hybrid DFT (HSE06) predicts that trigonal Ir₃RhPt₂ (P3m1, #156) has a unit-cell volume (Z = 1) of 86.29 Å³. PET-OMat-S (machine-learned potential) gives rhombohedral Sc₂In₂YN₅ (R3m, #160) a volume of the conventional unit cell (hexagonal axes) of 382.3 Å³, a number of atoms in the cell of 30 and a volume per atom of 12.74 Å³.